DFT results

With r2SCAN, we obtain for Fe₂P₃O₁₀Cl (space group C2) a calculated E_g (direct) of 2.30 eV. Calculations on ZnSeF (space group C2) with HSE06 yield a calculated E_g (direct) of 2.76 eV and a bandgap calculated with spin–orbit coupling (SOC) of 2.47 eV. With HSE06, we obtain for Ba2Br3Cl (space group P-4m2) a calculated E_g (direct) of 5.97 eV and a bandgap calculated with spin–orbit coupling (SOC) of 5.84 eV. Calculations on IrLi₂K₂O₄ (space group C2/m) with HSE06 yield a calculated E_g (direct) of 1.56 eV. Calculations on TiNa₃F₈ (space group Cmcm) with HSE06 yield a calculated E_g (direct) of 4.38 eV. Calculations on Mg₂SiO₄ (space group P4̄2₁m) with r2SCAN yield a calculated E_g (direct) of 4.98 eV. As measured, Mg2SiO4 (forsterite, Pnma) has a band gap of 8.7 eV (300 K, normal-incidence specular reflectance). With an optimally tuned hybrid with spin-orbit coupling, we obtain for Hg₃Cs₂I₈ (space group Cm) (using the r2SCAN-rVV10 relaxed structure) a calculated E_g (direct) of 3.47 eV. With HSE06, we obtain for NbRbOBr₄ (space group C2) a calculated E_g (direct) of 2.89 eV, a bandgap calculated with spin–orbit coupling (SOC) of 2.73 eV and a calculated smallest direct gap including spin–orbit coupling (SOC) of 2.75 eV. Calculations on BiNiRhO6 (space group P42nm) with r2SCAN+U yield a calculated E_g (direct) of 0.46 eV and a bandgap calculated with spin–orbit coupling (SOC) of 0.37 eV. Calculations on IrPm₆O₁₂ (space group R3̄) with HSE06 (remark: 4f levels left out) yield a calculated E_g (direct) of 2.15 eV. With HSE06, we obtain for HgGe₂B₂O₆ (space group P2₁/c) a calculated E_g (direct) of 4.34 eV and a D_calc of 3.41 g/cm^3. With HSE06, we obtain for CsH₂Br₃ (space group C2/c) a calculated E_g (direct) of 5.71 eV and a bandgap calculated with spin–orbit coupling (SOC) of 5.65 eV. Calculations on HfAg₃RbSe₄ (space group P4̄3m) with HSE06 yield a calculated E_g (direct) of 2.88 eV, a bandgap calculated with spin–orbit coupling (SOC) of 2.07 eV and a calculated smallest direct gap including spin–orbit coupling (SOC) of 2.85 eV. Calculations on InHg₂AgS₄ (space group I4̄) with HSE06 yield a calculated E_g (direct) of 0.90 eV and a bandgap calculated with spin–orbit coupling (SOC) of 0.87 eV. Calculations on Fe₄La₂Ba₆O₁₅ (space group Cc) with HSE06 yield a calculated E_g (direct) of 3.87 eV. With HSE06, we obtain for NiCa₂IO₆ (space group P2₁/c) a calculated E_g (direct) of 2.26 eV. Calculations on ReSiB3As4 (space group P3m1) with HSE06 yield a calculated E_g (direct) of 0.88 eV. With r2SCAN+rVV10, we obtain for C₁₂H₁₂BiI₃N₂ (space group P1̄) a calculated E_g (direct) of 2.67 eV and a bandgap calculated with spin–orbit coupling (SOC) of 2.26 eV. With HSE06, we obtain for C₈H₆N₄OS (space group P1̄) a calculated E_g (direct) of 3.81 eV and a bandgap calculated with spin–orbit coupling (SOC) of 3.71 eV. Calculations on Ra2CuO2Br (space group R-3m) with HSE06 yield a calculated E_g (direct) of 3.70 eV, a bandgap calculated with spin–orbit coupling (SOC) of 3.47 eV and a calculated smallest direct gap including spin–orbit coupling (SOC) of 3.67 eV. With HSE06, we obtain for Ga₉K₂Fr (space group I4̄m2) a calculated E_g (direct) of 0.59 eV, a bandgap calculated with spin–orbit coupling (SOC) of 0.36 eV and a calculated smallest direct gap including spin–orbit coupling (SOC) of 0.58 eV. With HSE06, we obtain for PtHBr (space group Ama2) a calculated E_g (direct) of 2.78 eV, a bandgap calculated with spin–orbit coupling (SOC) of 2.28 eV and a calculated smallest direct gap including spin–orbit coupling (SOC) of 2.46 eV. Calculations on RbC₂N₂I₃ (space group Pmmn) with HSE06 yield a calculated E_g (direct) of 4.29 eV, a bandgap calculated with spin–orbit coupling (SOC) of 3.84 eV and a calculated smallest direct gap including spin–orbit coupling (SOC) of 4.13 eV. With HSE06, we obtain for Bi₂GeO₅ (space group Cmc2₁) a calculated E_g (direct) of 3.87 eV, a D_calc of 7.96 g/cm^3 and an energy relative to the most stable decomposition products of 20 meV per atom. In the lab, Bi2GeO5 (orthorhombic, Cmc21) shows an optical gap of 3.35 eV (powder, nanostructure, from absorption edge near 370 nm, nanosheet microflowers, UV-vis diffuse reflectance). Calculations on YPmLi₂S₄ (space group P2/m) with HSE06 (remark: 4f levels left out) yield a calculated E_g (direct) of 2.76 eV.